Simulation summary

Al₃CoIr₂Ti₃ in P6̄2m by DFT (r2SCAN) => cell volume V 131.6 Å³, number of formula units Z 1
trigonal strontium digermanide by hybrid DFT (HSE06) => cell volume V (3 atoms) 76.47 Å³
Mo6InS8 in R-3 by DFT-PBEsol => cell volume V (hexagonal axes) 806.1 Å³, number of atoms in the cell 45
YRhAu2 in P4/mmm by LAK => cell volume V 77.51 Å³, number of atoms in the cell 4
InLiH2F2 in R3m by DFT-PBEsol => cell volume V (hexagonal axes) 197.0 Å³, number of formula units Z 3, volume per atom 10.95 Å³
wolframite indium niobate by PET-OMAD-S (machine-learned potential) => cell volume V (12 atoms) 144.9 Å³, volume per atom 12.07 Å³
Ti6CuTeSe in P-6 by r2SCAN+SOC => cell volume V 149.9 Å³, number of formula units Z 1
Ga₇InS₃Se₅ in P3m1 by rev-vdW-DF2 => cell volume V 388.6 Å³, number of formula units Z 1, volume per atom 24.29 Å³